1. amorphous Sn55In35Ga10 oxide: r2SCAN with HSE06's shift (remark: a learned potential made the glass) refractive index at 633 nm 2.075
2. orthorhombic CrO8SbSc2 [Cmmm, No. 65]: r2SCAN+U electron mass (along a) 1.7 m_e, electron mass (along b) 4.9 m_e, electron mass (along c) 8.6 m_e
3. Mg3BN3 [P63/m], at 12 GPa: WC calculated smallest direct gap 2.899 eV
4. tetragonal Al4Ni15Zn [P4/mmm, No. 123]: r2SCAN + SOC magnetic anisotropy constant 0.018 MJ/m³, magnetic anisotropy energy 0.0016 meV per magnetic atom, spin magnetisation 0.27 T
5. hexagonal Ga3Pt2RuSc3 [P-62m, No. 189]: DFT (r2SCAN) plasma frequency 3.13 eV, rms Fermi velocity 3.40 ×10⁵ m/s, resistivity times mean free path 19.8 ×10⁻¹⁶ Ω m², lowest plasma frequency 2.46 eV, highest plasma frequency 3.41 eV, resistivity times mean free path along best axis 17.5 ×10⁻¹⁶ Ω m²
6. Ba2MnNbO6 [I4/mmm]: r2SCAN+U shear modulus 87.8 GPa, Young's modulus 219 GPa, Poisson ratio 0.25, density 6.39 g/cm³, hydrostatic bulk modulus 138 GPa, universal anisotropy index 0.38
7. trigonal Fr2H6Ti [P-3m1, No. 164]: PET-MAD-S 1.6+D3(BJ) (machine-learned potential) (remark: without LO-TO splitting) highest zone-center phonon 1567 cm-1
8. trigonal Ge7SiSn8 [P3m1, No. 156], +0.5% biaxial strain in the (11-20) plane: DFT (r2SCAN) lattice constant a 4.326 Å, lattice constant c 28.63 Å, density 5.340 g/cm³, mean distance to the nearest neighbour 2.609 Å, shortest distance from Si to its first shell of neighbours 2.608 Å, longest distance from Si to its first shell of neighbours 2.638 Å
9. Mg2Zn7InSbTeO16 [C2221]: hybrid DFT (HSE06) density 5.87 g/cm³
10. monoclinic Mo2Ta2W3 [C2/m, No. 12]: DFT (r2SCAN) interband ε2 (3 eV) 22, interband ε2 (5 eV) 20
11. tetragonal Mo7Nb [I4/mmm, No. 139]: DFT-PBEsol bulk modulus 267 GPa
12. hexagonal Ga2O3 [P63/mmc, No. 194]: DFT (r2SCAN) (remark: without LO-TO splitting) highest zone-center phonon 717 cm-1 [experimental value: Ga2O3 (β, C2/m): highest zone-centre phonon 763 cm⁻¹ (298 K, Ag(10), highest Raman-active mode)]